Simulation summary

At the r²SCAN+rVV10 level, Al1 O9 P3 [No. 9] shows a magnetic moment of 0.0 μB/atom.

At the DFT-r2SCAN level, Ag4TeSe2 [C2/m] shows a magnetic moment of 0.0 μB/atom.

At the DFT-PBEsol level, Be1 Os2 Si2 [No. 139] shows a magnetic moment of 0.0 μB/atom.

At the DFT-r2SCAN level, As2 Co1 Y6 [No. 44] shows a magnetic moment of 0.4 μB/atom.

At the DFT-r2SCAN level, Gd2US5 [Pnma] shows a magnetic moment of 0.2 μB/atom.

At the DFT-r2SCAN level, TiMn2Co6Si3 [Immm] shows a magnetic moment of 1.0 μB/atom.

At the DFT-r2SCAN level, FeGe2 [C2/m] shows a magnetic moment of 0.0 μB/atom.

According to r²SCAN+rVV10, Al5 Bi1 P4 [No. 166] has a magnetic moment of 0.0 μB/atom.

At the DFT-HSE06 level, FeIr6Cu [P4/mmm] shows a magnetic moment of 0.7 μB/atom.

According to DFT-r2SCAN, V2Ni5Pd [I4/mmm] has a magnetic moment of 0.3 μB/atom.

According to DFT-r2SCAN, Ti2TaMo2 [R-3m] (remark: the magnetic order is undecided) has a magnetic moment of 0.1 μB/atom.

At the DFT-PBEsol level, Au2 Co1 Pb8 Pd6 Zr8 [No. 111] (remark: the magnetic order is undecided) shows a magnetic moment of 0.0 μB/atom.

According to DFT-r2SCAN, Hf1 Ta4 Zr1 [No. 216] has a magnetic moment of 0.3 μB/atom.

According to DFT-r2SCAN, Bi1 Na4 Np3 S8 [No. 166] has a magnetic moment of 0.8 μB/atom.

According to r²SCAN+rVV10, Fe1 In2 Te4 [No. 8] (remark: the magnetic order is undecided) has a magnetic moment of 0.2 μB/atom.

At the DFT-r2SCAN level, Cu1 Gd2 Rb1 S4 [No. 63] shows a magnetic moment of 0.0 μB/atom.

At the DFT-r2SCAN level, Ag2BeSnTe4 [I-4] shows a magnetic moment of 0.0 μB/atom.

According to DFT-PBEsol, Ce1 H1 S1 [No. 194] (fixed CeSeH cell) has a magnetic moment of 0.3 μB/atom.

According to DFT-r2SCAN, Cd1 Hf9 Sn2 [No. 123] has a magnetic moment of 0.0 μB/atom.

According to r²SCAN+rVV10, Sc3 Se5 [No. 63] has a magnetic moment of 0.0 μB/atom.

At the DFT-r2SCAN level, GeRuO4 [Cmmm] shows a magnetic moment of 0.0 μB/atom.

At the v2-sregTM level, Ge1 Ni6 Zn1 [No. 187] shows a magnetic moment of 0.2 μB/atom.

According to DFT-r2SCAN, Al1 Ce1 S4 Sr1 [No. 11] has a magnetic moment of 0.0 μB/atom.

At the DFT-HSE06 level, Hf1 Mg1 O8 Ta2 [No. 15] shows a magnetic moment of 0.0 μB/atom.

At the r²SCAN+rVV10 level, Br1 F1 Mg4 N2 O1 Se5 Y4 [No. 2] shows a magnetic moment of 0.0 μB/atom.

According to DFT-r2SCAN, Fe2 In3 Y12 [No. 139] has a magnetic moment of 0.0 μB/atom.

At the DFT-r2SCAN level, Al1 Mn1 Pd1 Rh1 [No. 119] shows a magnetic moment of 0.0 μB/atom.

According to DFT-r2SCAN, Al3 Lu1 O6 [No. 33] has a magnetic moment of 0.0 μB/atom.

According to DFT-r2SCAN, Ba2 Sb5 V5 [No. 87] (remark: the magnetic order is undecided) has a magnetic moment of 0.0 μB/atom.

At the SOGGA level, Hf2TiVO8 [Imm2] shows a magnetic moment of 0.1 μB/atom.

At the DFT-r2SCAN level, Ag6 F12 Zr1 [No. 148] shows a magnetic moment of 0.1 μB/atom.

According to r²SCAN+rVV10, La2GeCl2 [R-3m] has a magnetic moment of 0.0 μB/atom.